{"compound": "RhScP", "space_group": "P2_1/m", "method": "DFT-r2SCAN", "Sc 3d electron count per atom (filled states)": 1.9, "centre of gravity of the occupied Sc 3d states with respect to the Fermi energy [eV]": -2.45, "Rh 4d electron count per atom (filled states)": 8.4, "centre of gravity of the occupied Rh 4d states with respect to the Fermi energy [eV]": -2.90, "P 3p electron count per atom (filled states)": 3.8, "centre of gravity of the occupied P 3p states with respect to the Fermi energy [eV]": -4.37}
{"compound": "Nb2Si", "space_group": "P-62m", "method": "DFT-r2SCAN", "product of resistivity and electron mean free path along the least favourable axis [×10⁻¹⁶ Ω m²]": 21.5}
{"compound": "(10-11)-oriented potassium phosphide surface", "space_group": "P6_3/mmc", "system": "outermost layer K, subsurface 2 K, from the bulk band edges", "method": "DFT-HSE06", "surface electron affinity (EA) [eV]": 1.21}
{"compound": "CdGa2O4", "space_group": "P-42m", "method": "DFT-r2SCAN", "remark": "doubtful", "m_h* (harmonic average over directions) [mₑ]": 0.852}
{"compound": "ZnCd2O3", "space_group": "Cc", "method": "r2SCAN+D4", "remark": "doubtful: it includes the strain energy of another functional's geometry", "heat of formation [eV atom⁻¹]": -1.34}
{"compound": "Ga2AlInAs2Sb2", "space_group": "Pm", "method": "SCAN", "remark": "doubtful: it includes the strain energy of another functional's geometry", "enthalpy of mixing ΔH_mix from the Pm end members InGa3As2Sb2 and InAl3As2Sb2 [meV per atom]": 2.112}
{"compound": "Li2Be2PBi", "space_group": "P4mm", "method": "PET-OMat-S (machine-learned potential)", "lowest zone-center optical phonon frequency (negative if imaginary) [1/cm]": 81.05}
{"compound": "ZnRu3Y3", "space_group": "Cmcm", "method": "DFT-r2SCAN", "bare intraband plasma frequency ħω_p [eV]": 3.02, "lowest principal unscreened plasma frequency [eV]": 2.71, "energy of the lowest plasmon mode [eV]": 12.16, "negative of the ratio of the real to the imaginary part of the permittivity at 633 nm": 0.08, "solar absorptivity of the opaque material [%]": 42, "light transmittance τ_v of a 10 nm layer [%]": 21}
{"compound": "MoAg2CsCl8", "space_group": "P-1", "method": "r2SCAN+U+rVV10", "V_zz(Cs) [×10²¹ V/m²]": -5.19, "EFG asymmetry parameter η at the Cs site": 0.76, "magnitude of the Cs quadrupole coupling constant [MHz]": 0.430, "highest zero-field quadrupole resonance frequency of the Cs nuclei [MHz]": 0.087, "V_zz(Ag) [×10²¹ V/m²]": -2.26, "EFG asymmetry parameter η at the Ag site": 0.66}
{"compound": "Al6TaHf", "space_group": "P4/mmm", "method": "DFT-r2SCAN", "net spin moment [μ_B/atom]": 0.00}
{"compound": "Ba2Ni(OH)6", "space_group": "P21/c", "method": "r2SCAN+U", "ΔE_hull [meV per atom]": 0.0, "ρ [g/cm3]": 4.57}
{"compound": "Pt2SrO4", "space_group": "P-1", "method": "DFT-r2SCAN", "shear modulus μ [GPa]": 56.5, "Young's modulus E [GPa]": 147, "Poisson ratio": 0.31, "ρ [g/cm3]": 9.65, "bulk modulus B [GPa]": 114, "Ranganathan–Ostoja-Starzewski anisotropy index": 0.91}